{"compound": "Ti2KOTe2", "space_group": "P4/mmm, no. 123", "method": "r2SCAN", "volume of the conventional unit cell [Å³]": 142.4, "number of formula units Z": 1}
{"compound": "MgCdSSe", "space_group": "Pmm2, no. 25", "method": "r2SCAN", "volume of the conventional unit cell [Å³]": 102.8, "number of formula units Z": 1}
{"compound": "Cr2Mn3S6", "space_group": "P-3m1, no. 164", "method": "r2SCAN+rVV10", "volume of the conventional unit cell [Å³]": 191.8, "number of formula units Z": 1}
{"compound": "NiCo5Fe6", "space_group": "Pmmm, no. 47", "method": "PBEsol", "volume of the conventional unit cell [Å³]": 131.8, "number of formula units Z": 1, "volume per atom [Å³]": 10.98}
{"compound": "TaHfMoP3", "space_group": "R3", "method": "PBEsol", "volume of the conventional unit cell (hexagonal axes, Z = 3) [Å³]": 281.0, "volume per atom [Å³]": 15.61}
{"compound": "Fe2HoGe2", "space_group": "I4/mmm, no. 139", "method": "r2SCAN", "volume of the conventional unit cell (Z = 2) [Å³]": 165.0, "volume per atom [Å³]": 16.50}
{"compound": "Nb2Ta2U", "space_group": "R-3m, no. 166", "method": "r2SCAN", "volume of the conventional unit cell (hexagonal axes) [Å³]": 279.9, "number of atoms in the cell": 15}
{"compound": "Ga4PAsSb2", "space_group": "Cm, no. 8", "method": "PET-OMat-S (machine-learned potential)", "volume of the conventional unit cell [Å³]": 418.0, "number of formula units Z": 2}
{"compound": "RhRbSe2", "space_group": "R-3m, no. 166", "method": "r2SCAN-L", "volume of the conventional unit cell (hexagonal axes, Z = 3) [Å³]": 291.0}
{"compound": "MgTl2S4", "space_group": "Fd-3m, no. 227", "method": "r2SCAN+rVV10", "volume of the conventional unit cell [Å³]": 1326, "number of atoms in the cell": 56}
{"compound": "Al2PtRh", "space_group": "P4/mmm, no. 123", "method": "PBEsol", "volume of the conventional unit cell (4 atoms) [Å³]": 54.97, "volume per atom [Å³]": 13.74}
{"compound": "Cu5Pd2", "space_group": "C2/m, no. 12", "method": "SOGGA", "volume of the conventional unit cell [Å³]": 170.9, "number of formula units Z": 2}
{"compound": "HgY", "space_group": "Fm-3m, no. 225", "method": "WC", "volume of the conventional unit cell (8 atoms) [Å³]": 223.0}
{"compound": "NiCs2O2", "space_group": "I4/mmm, no. 139", "method": "SevenNet-l3i5+D3(BJ) (machine-learned potential)", "volume of the conventional unit cell (10 atoms) [Å³]": 264.1, "volume per atom [Å³]": 26.41}
{"compound": "Sn2InSe3", "space_group": "I4/mmm, no. 139", "method": "r2SCAN+rVV10", "volume of the conventional unit cell (Z = 2) [Å³]": 314.2, "volume per atom [Å³]": 26.18}
{"compound": "FeMn3Si4", "space_group": "R3, no. 146", "method": "PET-OMat-S (machine-learned potential)", "volume of the conventional unit cell (hexagonal axes) [Å³]": 272.5, "number of atoms in the cell": 24, "volume per atom [Å³]": 11.36}
{"compound": "Al3V2", "space_group": "C2/m, no. 12", "method": "HSE06", "volume of the conventional unit cell (10 atoms) [Å³]": 142.5}
{"compound": "In2Pd8P", "space_group": "Immm, no. 71", "method": "r2SCAN", "volume of the conventional unit cell (22 atoms) [Å³]": 349.1}
{"compound": "TaSc2CuN4", "space_group": "P21/c, no. 14", "method": "r2SCAN", "volume of the conventional unit cell (Z = 4) [Å³]": 383.4}
{"compound": "elpasolite YNaK2F6", "method": "revPBE", "volume of the conventional unit cell [Å³]": 742.4, "number of atoms in the cell": 40}
{"compound": "Bi2SrO4", "space_group": "R-3m, no. 166", "method": "r2SCAN+rVV10", "volume of the conventional unit cell (hexagonal axes) [Å³]": 400.9, "number of atoms in the cell": 21}
{"compound": "Ti6Mn9Ga2Si", "space_group": "C2221", "method": "r2SCAN", "volume of the conventional unit cell [Å³]": 1043, "number of formula units Z": 4}
{"compound": "RuTiC", "space_group": "P-62m, no. 189", "method": "r2SCAN", "volume of the conventional unit cell [Å³]": 98.82, "number of atoms in the cell": 9}
{"compound": "InHg2CuTeS3", "space_group": "P1, no. 1", "method": "BEEF-vdW", "volume of the conventional unit cell [Å³]": 217.9, "number of formula units Z": 1}